Simulation summary

Mg2HgTe3 in Imm2, temperature: 600, bands: hse06, carriers: holes, doping: 19 by derived from AMSET without the carriers' screening of phonons (r2SCAN's bands fitted to HSE06's, with spin-orbit coupling), and from the phonons' Boltzmann equation (r2SCAN+rVV10) → figure of merit zT at 600 K and optimal hole doping, with κl scaled from its 300 K value 0.484